Calculated properties

With r²SCAN, we obtain for Cr1 Na1 Te1 in P4/nmm, no. 129 a magnetic moment of 0.00 μB/formula unit.
Calculations on Ba1 Bi6 K1 in Fm-3m, no. 225 with r²SCAN yield a magnetic moment of 0.00 μB/formula unit.
With r²SCAN, we obtain for Fe3RhO in Pm-3m a magnetic moment of 9.61 μB/formula unit.
With HSE06, we obtain for Cr3 S3 Se3 V1 in P1, no. 1 (remark: not the ground state) a magnetic moment of 11.0 μB/formula unit.
With WC, we obtain for Ba2ErBiO6 in Fm-3m (remark: another spin order may be lower) a magnetic moment of 3.0 μB/formula unit.
Calculations on Cu4 In1 Zr1 in F-43m, no. 216 with r²SCAN yield a magnetic moment of 0.00 μB/formula unit.
With r²SCAN, we obtain for Al1 Cu2 Gd6 in Immm, no. 71 a magnetic moment of 0.00 μB/formula unit.
Calculations on Be2 Ga1 N4 P1 in Pmn2_1, no. 31 with r²SCAN yield a magnetic moment of 0.00 μB/formula unit.
With PBEsol, we obtain for Sc2CuS2Te2O14 in P-1 (remark: another spin order may be lower) a magnetic moment of 1.00 μB/formula unit.
With MS-PBEl, we obtain for Sr2CoPd3Zn4 in P-4m2 (remark: another spin order may be lower) a magnetic moment of 1.57 μB/formula unit.
Calculations on F6 Mn1 Ta1 in P-1, no. 2 with r²SCAN+U yield a magnetic moment of 4.0 μB/formula unit.
Calculations on Al1 B1 W1 in Cmcm, no. 63 with PBE yield a magnetic moment of 0.00 μB/formula unit.
With r²SCAN, we obtain for H2 Mn1 O6 Pu1 in Cm, no. 8 a magnetic moment of 5.0 μB/formula unit.
With r²SCAN, we obtain for Cu1 Fe48 Sn15 in Fmm2, no. 42 a magnetic moment of 127.12 μB/formula unit.
With PBE+D3(BJ), we obtain for Se4 Sn1 V1 in P-3m1, no. 164 (remark: another spin order may be lower) a magnetic moment of 1.10 μB/formula unit.
With r²SCAN, we obtain for Mn2 S4 Sn1 in Cmmm, no. 65 a magnetic moment of 0.00 μB/formula unit.